Calculated properties

RbFeSiO4 (P63); r²SCAN+U; density 3.44 g/cm³; energy above competing phases -27 meV/atom